Computed values

BeIn₂Br₄ (P2₁/m)
functional: r²SCAN+rVV10 shifted to the HSE06 gap
refractive index at 589 nm for light polarized along b: 2.27
n(589 nm) nearly ⊥ bc: 2.30
refractive index at 589 nm at 5° to the c axis: 2.32

CaMg₅P₄ (P-3m1)
functional: r²SCAN shifted to the HSE06 gap
ordinary refractive index at 589 nm: 3.00
refractive index at 589 nm for light polarized along c: 3.13

C₂₀H₂₄F₆N₆O₂Si (P-1)
functional: r²SCAN+rVV10 shifted to the HSE06 gap
589 nm refractive index along an indicatrix axis inclined at 24° to a: 1.51
refractive index at 589 nm at 29° to the c axis: 1.87
refractive index at 589 nm for light polarized at 38° to b: 2.10

C₁₀H₉O₃N₂Cl·H₂O (P1)
functional: r²SCAN+rVV10 shifted to the HSE06 gap
refractive index at 589 nm at 22° to the c axis: 1.53
refractive index at 589 nm for light polarized at 39° to b: 1.87
589 nm refractive index along an indicatrix axis inclined at 32° to a: 2.20

KOsF₈ (P4/nmm)
functional: r²SCAN shifted to the HSE06 gap
ordinary refractive index at 589 nm: 1.77
refractive index at 589 nm for light polarized along c: 1.74

C₁₈H₁₄N₂O₅ (Cmc2₁)
functional: r²SCAN+rVV10 shifted to the HSE06 gap
refractive index at 589 nm for light polarized along a: 2.31
refractive index at 589 nm for light polarized along b: 1.57
refractive index at 589 nm for light polarized along c: 1.93

Zr(IO₃)₄ (P4/n)
functional: r²SCAN+rVV10 shifted to the HSE06 gap
ordinary refractive index at 589 nm: 2.05
refractive index at 589 nm for light polarized along c: 2.19

C₂₂H₄₀N₄ (P-1)
functional: r²SCAN+rVV10 shifted to the HSE06 gap
refractive index at 589 nm for light polarized at 21° to b: 1.58
589 nm refractive index along an indicatrix axis inclined at 53° to a: 1.71
refractive index at 589 nm at 44° to the c axis: 2.17